First-principles data

We ran r²SCAN+rVV10 on rhombohedral In$_3$PO$_7$ [#160] (remark: doubtful) and found that its hole mass (harmonic mean over directions) is 2.708 m_e. When a nanosheet of ordered WS$_{1.5}$Te$_{0.5}$ is calculated with DFT (LDA), the hole mass (harmonic mean over directions) is 0.513 m_e. We ran TM on monoclinic Ca$_2$AlBiO$_6$ [#14] and found that its hole mass (harmonic mean over directions) is 2.848 m_e. When Cs2SrMnI2Br4 [I4/mmm] is calculated with DFT-r2SCAN, the hole mass (harmonic mean over directions) is 0.897 m_e, the highest zone-centre vibration of the computed cell is 162.8 cm⁻¹ and the largest spin moment on one atom is 4.601 μB. When orthorhombic In$_3$AlP$_2$Sb$_2$ [#35] is calculated with AK13, the hole mass (harmonic mean over directions) is 0.220 m_e. When tetragonal Fr$_5$CuO$_2$Se [#123] is calculated with DFT-PBEsol (remark: doubtful), the hole mass (harmonic mean over directions) is 1.929 m_e. We ran DFT-PBEsol on tetragonal Sr$_4$ZnCdPb$_4$O$_2$S$_{12}$ [#81] (remark: doubtful) and found that its hole mass (harmonic mean over directions) is 0.349 m_e. When monoclinic ZnC$_2$N$_2$S$_2$ [#12] is calculated with r²SCAN+rVV10 (remark: doubtful), the hole mass (harmonic mean over directions) is 0.995 m_e. We ran r²SCAN+D4 on CuAg2C3N3Se3 [Cm] and found that its hole mass (harmonic mean over directions) is 0.596 m_e. We ran MGGAC on Cu3NbSeTe3 [R3m] and found that its hole mass (harmonic mean over directions) is 0.421 m_e. We ran DFT-r2SCAN on hexagonal RbScS$_2$ [#194] and found that its hole mass (harmonic mean over directions) is 0.616 m_e. When fcc Ar [Fm-3m] (at 3 GPa) is calculated with r²SCAN+D3(BJ) (remark: doubtful), the hole mass (harmonic mean over directions) is 1.683 m_e. When orthorhombic BaCaAl$_4$Se$_4$Te$_4$ [#21] (uniaxial strain ε = -0.75% along [010]) is calculated with DFT-PBEsol, the hole mass (harmonic mean over directions) is 0.609 m_e, the energy relative to the unstrained cell is 0.209 meV/atom and the uniaxial stress, positive in tension is -0.291 GPa. When rhombohedral ordered Mg$_{0.5}$Cd$_{0.5}$O [#160] is calculated with vdW-DF3-opt2 (remark: doubtful), the hole mass (harmonic mean over directions) is 0.616 m_e. We ran r²SCAN+rVV10 on tetragonal HfZrSiO$_6$ [#107] and found that its hole mass (harmonic mean over directions) is 1.019 m_e. We ran DFT-PBEsol on trigonal SrCa$_2$As$_2$ [#164] and found that its hole mass (harmonic mean over directions) is 0.493 m_e, its shear modulus (Hill average) is 21.68 GPa, its Young's modulus (Hill average) is 54.99 GPa, its elastic constant C11 is 72.22 GPa and its elastic constant C12 is 32.58 GPa.